[PBE0] beta-Ga₂O₃ (C2/m, No. 12), complex formed by a substitutional silicon impurity at the gallium site and a substitutional sulfur impurity at the oxygen site (Si_{Ga}–S_{O}) (remark: S_O–Si_Ga(+7) may not be converged; S_O–Si_Ga(+5) has rearranged away from the named sites; S_O–Si_Ga(+5) may not be converged; the host may rearrange around S_O–Si_Ga(+5); the host may rearrange around S_O–Si_Ga(+7)): (5+/7+) defect level above the top of the valence band = 0.84 eV
[DD-RSH-CAM] tetragonal ordered ZnSe₀.₂S₀.₈ (I4̄m2, No. 119), interstitial hydrogen atom (Hᵢ): (-/+) defect level above the top of the valence band = 2.38 eV, (-/+) defect level below the bottom of the conduction band = 1.32 eV
[DD-RSH-CAM] orthorhombic Sr₂Al₆O₁₁ (Pnnm, No. 58), substitutional silicon impurity at the aluminum site (Si_{Al}), 8h site at (0.12, 0.29, 0.21): (-/+) defect level above the top of the valence band = 7.03 eV, (-/+) defect level below the bottom of the conduction band = 1.10 eV
[r²SCAN with HSE06 band edges] monoclinic Ba₂B₄Se₁₃ (P2₁/c, No. 14), substitutional arsenic impurity at the selenium site (As_{Se}), reduced coordinates (0.04, 0.15, 0.84), position 4e: (0/+) defect level above the top of the valence band = 0.29 eV, (0/+) defect level below the bottom of the conduction band = 1.96 eV, (-/0) defect level above the top of the valence band = 0.73 eV, (-/0) defect level below the bottom of the conduction band = 1.52 eV
[HSE06] Ga3AlO6 (R-3), Si on Ga's site, site 6c at 0 0 0.07: (0/+) defect level above the top of the valence band = 5.27 eV, (0/+) defect level below the bottom of the conduction band = 0.02 eV
[HSE06] orthorhombic HfS₃ (Cmcm, No. 63), substitutional bromine impurity at the sulfur site (Br_{S}), 4c lattice site at (0, 0.72, 0.25) in reduced coordinates: (-/+) defect level above the top of the valence band = 1.50 eV, (-/+) defect level below the bottom of the conduction band = 0.29 eV
[DD-RSH-CAM] HfAs8O18 (C2/c), Cl on O's site, site 8f at 0.2 0.44 0.56: (-/+) defect level above the top of the valence band = 3.56 eV, (-/+) defect level below the bottom of the conduction band = 3.26 eV
[HSE06] ε-Bi2O3 (Pccn), interstitial O: (2-/-) defect level above the top of the valence band = 1.32 eV, (2-/-) defect level below the bottom of the conduction band = 1.95 eV
[r²SCAN+rVV10 with HSE06 band edges] 3R-WSe2 (R3m), Ni on W's site: (0/+) defect level above the top of the valence band = 0.20 eV, (0/+) defect level below the bottom of the conduction band = 1.34 eV, (-/0) defect level above the top of the valence band = 0.65 eV, (-/0) defect level below the bottom of the conduction band = 0.89 eV, (2-/-) defect level above the top of the valence band = 1.05 eV, (2-/-) defect level below the bottom of the conduction band = 0.49 eV
[r²SCAN with HSE06 band edges] orthorhombic Ag₂SnGeS₄ (Pmn2₁, No. 31), interstitial hydrogen atom (Hᵢ) (remark: further charges may be stable): (-/+) defect level above the top of the valence band = 1.27 eV, (-/+) defect level below the bottom of the conduction band = 0.92 eV
[DD-RSH-CAM] orthorhombic MgCd₂ZnO₄ (Imma, No. 74), magnesium on the zinc site (Mg_{Zn}) (remark: further charges may be stable): (0/2+) defect level above the top of the valence band = 0.27 eV, (0/2+) defect level below the bottom of the conduction band = 2.63 eV
[r²SCAN+rVV10 with HSE06 band edges] C28H20Br2HgN8O2 (P-1), F on O's site (remark: further charges may be stable): (0/+) defect level above the top of the valence band = 0.85 eV, (0/+) defect level below the bottom of the conduction band = 1.65 eV
[r²SCAN with HSE06 band edges] monoclinic Cu₂Ga₂Se₃S (C2, No. 5), substitutional nitrogen impurity at the sulfur site (N_{S}): (-/0) defect level above the top of the valence band = 0.05 eV, (-/0) defect level below the bottom of the conduction band = 1.49 eV
[HSE06] monoclinic Cu₂HfTe₃ (C2/m, No. 12), copper self-interstitial (Cuᵢ): (0/+) defect level above the top of the valence band = 0.49 eV, (0/+) defect level below the bottom of the conduction band = 0.06 eV
[r²SCAN with HSE06 band edges] monoclinic ZrO₂ (P2₁/c, No. 14), substitutional cerium impurity at the zirconium site (Ce_{Zr}) (remark: further charges may be stable): (-/0) defect level above the top of the valence band = 3.77 eV, (-/0) defect level below the bottom of the conduction band = 1.44 eV
[HSE06] monoclinic ScInF₄ (C2/c, No. 15), interstitial hydrogen atom (Hᵢ) (remark: further charges may be stable): (-/+) defect level above the top of the valence band = 1.83 eV, (-/+) defect level below the bottom of the conduction band = 1.85 eV